crystal & symmetry & theory & result \\
\hline
EuSrSiO$_{4}$ & No. 63 & r2SCAN & volume of the conventional unit cell (Z = 4) 417.5 Å³ \\
In$_{4}$Mn$_{3}$Cd$_{2}$Bi$_{2}$Te$_{8}$ & No. 25 & r²SCAN+rVV10 & unit cell volume 659.5 Å³; number of formula units Z 1 \\